Computed values

LDA predicts that a neutral vacancy on the Sb sublattice in Mg₂BaSb₂ in I4/mmm (periodic cell with 45 atoms) has a calculated widest gap near the Fermi level of 0.426 eV and a calculated gap between filled and empty levels of 0.000 eV.
r2SCAN+rVV10 gives the Ce(111)–TiSi(001) interface (remark: this method failed its lab check) a work of separation of 2.90 J/m², a work of adhesion (at most twice the metal's surface energy) of 2.87 J/m² and a contact angle of 0 degrees.
r2SCAN predicts that RuSbS in P2₁/c has a bulk modulus of 143 GPa.
r2SCAN+rVV10 shifted to the HSE06 gap gives C12H17NS2 in P21 an onset of direct absorption at 1 per μm of 4.21 eV, a calculated onset above band gap of 0.28 eV, an onset of direct absorption at 10 per μm of 4.71 eV, a direct absorption at 589 nm of 0.00 per μm and an efficiency of an ideal solar cell 0.5 μm thick by direct absorption of 0.0 %.
HSE06 predicts that Cs2SrCaBr6 in Fm-3m has a lowest optical phonon at the zone centre (negative if imaginary) of -26.15 cm⁻¹.
HSE06 gives wurtzite gallium nitride (applied [11̄00]–[112̄0] shear of +4.5%) a lowest optical phonon at the zone centre (negative if imaginary) of 142.3 cm⁻¹.
r2SCAN+rVV10 shifted to the HSE06 gap gives LiSO3F in C2/m a refractive index at long wavelengths of 1.50, an electronic permittivity of 2.25, a refractive index at 589 nm of 1.51, a birefringence at long wavelengths of 0.063, a birefringence at 589 nm of 0.065 and a Abbe number of 91.
DD-r2SCANH predicts that C8H28F6N2O4V2 in P-1 (at 0.5 GPa) has a calculated band gap of 8.29 eV.
r2SCAN gives Ca2Pd6B in Fm-3m an elastic constant (C11) of 178 GPa, an elastic constant (C12) of 98.6 GPa and an elastic constant (C44) of 55.2 GPa.
PBEsol gives RuMn₄Nb₅ in P4/mmm ((001) in-plane biaxial strain of +2%) an energy relative to the unstrained cell of 15.41 meV/atom and a mean in-plane stress, positive in tension of 8.839 GPa.
r2SCAN predicts that InAgLa₂ in Fm3̄m has a wavelength (dip in reflectance) of 630 nm and a reflectance (dip in reflectance) of 53 %.
r2SCAN gives Cr₅SiB₂ in I4/mcm an electrons per atom (filled shells, Cr 3d) of 5.1, a band centre from the Fermi level (filled shells, Cr 3d) of -2.63 eV, an electrons per atom (filled shells, Si 3p) of 3.0, a band centre from the Fermi level (filled shells, Si 3p) of -4.18 eV, an electrons per atom (filled shells, B 2p) of 2.6 and a band centre from the Fermi level (filled shells, B 2p) of -4.45 eV.